BiNa5F8 (space group C2/m) by DFT (PBEsol) (remark: doubtful: it relaxed to a cell whose proportions differ from the given one's by over 8%) => average volume per atom 15.9 Å^3/atom
LaNiCuAs2 (space group I-4m2) by r2SCAN meta-GGA => lanthanum electric field gradient (V_zz) 1.65 ×10²¹ V/m², (V_xx − V_yy)/V_zz at the La site 0.00, absolute value of eQV_zz/h at the lanthanum nucleus 8.22 MHz, frequency of the uppermost La NQR line 1.76 MHz, nickel electric field gradient (V_zz) 1.40 ×10²¹ V/m², (V_xx − V_yy)/V_zz at the Ni site 0.00
Au2AgPd5 (space group Pbam) by r2SCAN meta-GGA => worst-axis ρ_0λ 14.1 ×10⁻¹⁶ Ω m²
Ga4SrO7 (space group Pmn21), at 300 K by r2SCAN meta-GGA => intragranular κ_lat along the a axis (grain size 100 nm) 1.1 W/(m·K), lattice contribution to the thermal conductivity along b within one grain of size 100 nm 1.1 W/(m·K), lattice thermal conductivity κ_L of an individual 100 nm crystallite along the c axis 1.2 W/(m·K)
spinel zinc gallate by DFT-LDA => E_f -2.10 eV per atom
SnCo2Sc (space group Fm-3m) by r2SCAN meta-GGA => Sc 3d partial density of states at the Fermi level per eV per Sc atom 0.21, Co 3d partial density of states at the Fermi level per eV per Co atom 0.26, Sn 5s partial density of states at the Fermi level per eV per Sn atom 0.010, Sn 5p partial density of states at the Fermi level per eV per Sn atom 0.15
a-SiBaON (27.4 at.% Si, 16.1 at.% Ba, 27.7 at.% O and 28.8 at.% N) by r2SCAN+rVV10 (remark: a learned potential made the glass) => c_v (harmonic, 100 K) 0.188 kJ/(kg K), c_v (harmonic, 150 K) 0.267 kJ/(kg K), c_v (harmonic, 200 K) 0.334 kJ/(kg K), c_v (harmonic, 250 K) 0.388 kJ/(kg K), c_v (harmonic, 300 K) 0.433 kJ/(kg K), c_v (harmonic, 400 K) 0.499 kJ/(kg K)
P4/mmm MnGa(101) on Cmcm CrB(010) by r2SCAN+rVV10 => shortest film–substrate distance 2.44 Å, contact potential V_c 0.437 eV
Al2CuBr8 (space group C2/m) by r2SCAN+rVV10 shifted to the HSE06 gap => theoretical absorption onset relative to the band gap 0.05 eV, direct optical absorption onset E_onset at 10 μm⁻¹ 2.70 eV, direct absorption coefficient at 589 nm 0.00 per μm, ideal solar cell efficiency η (thickness L = 0.5 μm, direct absorption) 18.1 %
SbP3O9 (space group Cc) by r2SCAN meta-GGA => frequency of the most intense Raman mode 663 cm^-1, area % of the strongest Raman peak 8, absolute Raman scattering efficiency of the strongest line 28 ×10⁻⁹ per cm per sr, Raman scattering efficiency dS/dΩ summed over all modes 370 ×10⁻⁹ per cm per sr, average electronic dielectric constant 2.71
Bi2EuO4At (space group P4/mmm) by r2SCAN meta-GGA => magnitude of the spin contribution to the europium magnetic moment in the presence of SOC 6.03 μ_B
orthorhombic AuSn4(001)/zircon-type ZrSiO4(100) by r2SCAN+rVV10 => shortest film–substrate distance 2.25 Å, interfacial dipole shift -0.16 eV
NaCeS2 (space group R-3m) by DFT (PBEsol) => average volume per atom 23.7 Å^3/atom
famatinite-type Cu3AsSe4, dilute-limit Mo incorporation by r2SCAN meta-GGA (remark: it replaces As) => ΔH_soln (at solute saturation) 1.14 eV, solute-induced volume change -1.1 Å³ per solute atom, impurity moment μ_imp 0.6 μ_B
Al6Co5Li (space group P-3m1) by r2SCAN meta-GGA => magnetization M 0.00 Bohr magnetons per atom
NpCoCs2O6 (space group I4/mmm) by r2SCAN+U => separation of the two highest valence bands in the VBM spin channel 0.08 eV
ZnNi2Sc8 (space group C2/m) by r2SCAN meta-GGA => elastic stiffness constant C44 38.6 GPa, elastic stiffness constant C55 26.9 GPa, elastic stiffness constant C66 19.7 GPa, elastic stiffness constant C15 -3.5 GPa, elastic stiffness constant C25 4.9 GPa, elastic stiffness constant C35 -0.8 GPa
C10H26IKN2O6 (space group P-1) by r2SCAN+rVV10 shifted to the HSE06 gap => direct optical absorption onset E_onset at 1 μm⁻¹ 5.99 eV, theoretical absorption onset relative to the band gap 0.04 eV, direct optical absorption onset E_onset at 10 μm⁻¹ 6.64 eV, direct absorption coefficient at 589 nm 0.00 per μm, ideal solar cell efficiency η (thickness L = 0.5 μm, direct absorption) 0.0 %
Li2Si (space group R-3m), conduction-band electrons by r2SCAN + spin-orbit coupling (remark: The undoped crystal's own electrons and holes change the coefficient by 10 μV/K or more up to 10²¹ per cm³ at 300 K, up to 10²¹ at 600 K and up to 10²¹ at 900 K, and the second set's often at heavier doping and lower temperature too. Those values hang on the overlap, and on giving electrons and holes the same relaxation time. r2SCAN can close a real gap. HSE06 gives these bands no gap) => maximum power factor divided by relaxation time at 300 K 0.27 ×10¹⁰ W/(m K² s), maximum power factor divided by relaxation time at 600 K 1.0 ×10¹⁰ W/(m K² s), maximum power factor divided by relaxation time at 900 K 2.1 ×10¹⁰ W/(m K² s)
Bi2PbAl9Sb7Te (space group R3m), temperature: 300 by Boltzmann equation in r2SCAN => directionally averaged lattice thermal conductivity κ_L at 300 K from the r2SCAN phonon BTE 6.01 W/(m·K), lowest directional κ_L at 300 K (r2SCAN) 1.29 W/(m·K), lattice thermal conductivity anisotropy κ_max/κ_min at 300 K (r2SCAN) 6.5, mean phonon Γ/ω (r2SCAN, 300 K) 0.7 %, coherence fraction κ_C/(κ_P + κ_C) at 300 K from r2SCAN BTE calculations 2.50 %
Ru3CoCa2Si4 (space group P-4m2) by r2SCAN meta-GGA => magnetization M 0.00 Bohr magnetons per atom
Mg5P8 (space group C2/m) by r2SCAN meta-GGA => modulus of rigidity 48.5 GPa, modulus of elasticity in tension 117 GPa, Poisson's ratio 0.21, volumetric mass density 2.57 g/cm3, bulk modulus B 66.9 GPa, elastic anisotropy (universal index) 0.05
Ni4Al2O7 (space group P-3m1) by r2SCAN+U+rVV10 => incompressibility 134 GPa
Sb2AsSe2 (space group C2/m) by r2SCAN meta-GGA => theoretical VBM–CBM gap 0.24 eV
RhAgRb2F6 (space group Fm-3m) by r2SCAN meta-GGA => incompressibility 57 GPa
Pt3CaO4 (space group Pm-3n) by r2SCAN meta-GGA => electronic DOS at the Fermi energy 0.13 per eV per atom
Tc2Cs5N6 (space group C2/c) by HSE06 hybrid DFT => largest magnitude of the magnetisation integrated over one Tc-centred atomic sphere 0.18 μ_B
Cd2MgS2Te (space group P3m1), at 1.5 GPa by PET-OMAD-S (machine-learned potential) => average volume per atom 26.3 Å^3/atom
TcF6 (technetium hexafluoride) (space group Pnma) by r2SCAN+rVV10 => effective density of states in the valence band at 300 K 5.7e+20 cm⁻³, separation of the two highest valence bands in the VBM spin channel 0.00 eV, E_VBM − E_VBM(opposite spin) 2.73 eV
Zn3Pd (space group I4/mmm) by r2SCAN meta-GGA => volumetric mass density 9.05 g/cm3, energy relative to competing phases -11 meV atom⁻¹, cohesive energy 2.50 eV per atom, electronic density of states at the Fermi level N(E_F) 0.20 per eV per atom
BiMgO(AsO4) (space group P-1) by r2SCAN meta-GGA => Fröhlich α (electrons) 3.30, electron polaron stabilization energy 190 meV, polaron mass for electrons 2.6 m0, Fröhlich polaron coupling constant for holes 3.88, polaronic binding energy of a hole 227 meV, effective mass of the hole polaron 4.4 m0
Zr2Fe8Co13B6 (space group Fm-3m) by DFT (PBE) => magnetization M 1.00 Bohr magnetons per atom